Computed values

With r2SCAN+rVV10, we obtain for Cs2CaCd2Se4 (C2/m) a unit-cell volume (Z = 2) of 567.4 Å³.
Calculations on ordered Sn0.5Si0.5C (Cm) with HSE06 yield a unit-cell volume (24 atoms) of 316.9 Å³.
With GFN1-xTB (tight binding), we obtain for Ga3AlAs3Sb (Pmm2) a unit-cell volume of 196.5 Å³ and a number of formula units Z of 1.
Calculations on Ba2RuTiO6 (P4/mmm) with r²SCAN (remark: doubtful) yield a unit-cell volume (Z = 1) of 128.1 Å³.
With r²SCAN, we obtain for Ca2Pd2In (C2/c) a unit-cell volume (Z = 4) of 458.8 Å³ and a volume per atom of 22.94 Å³.
Calculations on Nb4Mo3Ru (Pmmm) with r²SCAN yield a unit-cell volume of 131.7 Å³ and a number of formula units Z of 1.
Calculations on cubic sodium selenoantimonate with GGA-PBE yield a unit-cell volume of 433.1 Å³ and a number of atoms in the cell of 16.
With GGA-PBE, we obtain for TaNbC2 (Pmm2) a unit-cell volume of 46.38 Å³ and a number of formula units Z of 1.
Calculations on SrPtO3 (Imma) with r2SCAN+D3(BJ)-ATM yield a unit-cell volume of 248.7 Å³ and a number of atoms in the cell of 20.
Calculations on Mn2F5 (C2/m) with r2SCAN+U yield a unit-cell volume (Z = 2) of 186.8 Å³.
With r²SCAN, we obtain for LaRuIrAsP (C222) a unit-cell volume (Z = 4) of 375.6 Å³ and a volume per atom of 18.78 Å³.
With optB88-vdW, we obtain for PdSnSeS2 (C2/m) a unit-cell volume of 506.0 Å³ and a number of atoms in the cell of 20.